Calculated properties

CsTaF6 [Fm-3m]
functional: DFT-HSE06
energy of formation: -3.4 eV per atom

Cd3Zn3Se2Te4 [Cm]
functional: r2SCAN+D3(BJ)
remark: doubtful: it includes the strain energy of another functional's geometry
energy of formation: -0.6 eV per atom

MgHgSe2 [C2/m]
functional: r2SCAN+rVV10
energy of formation: -0.8 eV per atom

Sn3S5Te [P31m]
functional: DFT (LDA)
remark: doubtful: it includes the strain energy of another functional's geometry
energy of formation: -0.4 eV per atom

La6P2Se3S [C2]
functional: PET-OMat-S (machine-learned potential)
energy of formation: -1.9 eV per atom

Na4WO5 [P-1]
functional: r2SCAN+rVV10
energy of formation: -2.2 eV per atom

Hg4SeSPo2 [I-4]
functional: PET-MAD-S 1.6+D3(BJ) (machine-learned potential)
energy of formation: -0.1 eV per atom

CuGaSSe [I-42d], random alloy
functional: DFT-r2SCAN
energy of formation: -0.6 eV per atom

Rb2HgAuCl6 [C2/m]
functional: r2SCAN+rVV10
energy of formation: -1.3 eV per atom

orthorhombic YFeO3 [Pnma]
functional: RPBE
energy of formation: -2.3 eV per atom

VCo3S4 [P-43m]
functional: BEEF-vdW
energy of formation: -0.5 eV per atom

K8Au6O [R-3]
functional: DFT-r2SCAN
energy of formation: -0.5 eV per atom

NaLiTiF6 [P-31c]
functional: DFT-r2SCAN
energy of formation: -3.5 eV per atom

Sc3AgGa3 [C2/m]
functional: DFT-r2SCAN
energy of formation: -0.6 eV per atom

Ti3B4 [Immm]
functional: DFT-r2SCAN
energy of formation: -1.0 eV per atom

RbEuIrH6 [F-43m]
functional: DFT-r2SCAN
energy of formation: -0.6 eV per atom